DFT results

Compound	Space group	Theory	Result
PS$_2$	P2$_1$	r²SCAN+rVV10	unit-cell volume 534.0 Å³; number of formula units Z 8
Rb$_2$Na$_3$IO$_6$	C2/m	r²SCAN+rVV10	unit-cell volume (24 atoms) 354.7 Å³